Simulation summary

| crystal | symmetry | system | method | remark | result |
|---|---|---|---|---|---|
| cesium barium phosphide (CsBaP) | F-43m | - | r2SCAN | - | density 3.98 g/cm³; energy above competing phases 179 meV/atom; cohesive energy 2.75 eV/atom |
| bismuth scandium oxide (BiScO4) | P2/c | - | r²SCANh | - | net magnetic moment 0.00 μB per atom |
| niobium chloride (Nb3Cl8) | R-3m | - | r²SCAN+rVV10 shifted to the HSE06 gap | - | calculated onset above band gap 0.22 eV; onset of direct absorption at 10 per μm 1.34 eV; direct absorption at 589 nm 0.25 per μm; efficiency of an ideal solar cell 0.5 μm thick by direct absorption 21.7 % |
| TiAlN2(001) [rock salt (100)]/FeAs2(101) interface | - | - | r²SCAN+rVV10 | this method failed a lab check: work of separation | work of separation 2.41 J/m² |
| niobium titanium nitride (Nb4TiN5) | Amm2 | - | PBEsol | - | lowest optical phonon at the zone centre (negative if imaginary) 200.6 cm⁻¹; electron-phonon coupling constant λ 0.208; electrons' mean free path at 300 K 7.824 nm |
| R-3c InF3(01-12) on F-43m ZnSe(110) | - | - | r²SCAN+rVV10 | - | work of separation 0.615 J/m²; shortest distance across 1.96 Å; interface dipole -0.0731 eV |
| RbLi2F3 | Immm | - | PBEsol | - | elastic Debye temperature 321.1 K |
| Mg3SeTe2 | I-4m2 | - | PBEsol | - | lowest optical phonon at the zone centre (negative if imaginary) 46.03 cm⁻¹; mean electronic relative permittivity 5.385; long-wavelength refractive index (mean over directions) 2.321; birefringence (extraordinary less ordinary index) 0.008 |
| zirconium tin carbide (Zr4SnC2) | Cmcm | - | r2SCAN | - | mean interband ε2 from 800 to 2500 nm 26 |
| calcium copper germanide (CaCuGe3) | C2/m | - | r2SCAN | - | field gradient Vzz (Ca) -0.55 ×10²¹ V/m²; field gradient's asymmetry (Ca) 0.38; quadrupole coupling size (Ca) 0.539 MHz; highest NQR line (Ca) 0.114 MHz; field gradient Vzz (Cu) -2.62 ×10²¹ V/m²; field gradient's asymmetry (Cu) 0.20 |
| Ru2CoNi2Al3 | R3m | +2% uniaxial strain along [1-100] | HSE06 | - | calculated band gap 0.00 eV |
| olivine-type Mg2SiS4 | Pnma | Mg-on-Si antisite defect (Mg_{Si}), in the growth that favours it most | r²SCAN with HSE06 band edges | further charges may be stable | formation energy with Fermi level in mid gap 1.19 eV |
| Ca4Rh7As6 | Im-3m | - | r2SCAN | - | nearest neighbours (Rh–As) 2.55 Å; nearest neighbours (Ca–Rh) 2.95 Å |
| Ti2NbFe5B2 | P4/mbm | - | r2SCAN | - | mean Bader charge (Ti) 1.48 e; mean Bader charge (Nb) 0.85 e; mean Bader charge (Fe) -0.48 e; mean Bader charge (B) -0.70 e |
| Cs2GeF6(111)/CaMg2Sb2(0001) interface | - | - | r²SCAN+rVV10 | - | work of separation 0.227 J/m²; shortest distance across 2.14 Å; interface dipole -1.66 eV |
| C8H24O4P2S | P4_2/nmc | - | r²SCAN+rVV10 | - | nearest neighbours (C–H) 1.09 Å; nearest neighbours (O–S) 1.49 Å; nearest neighbours (C–P) 1.78 Å |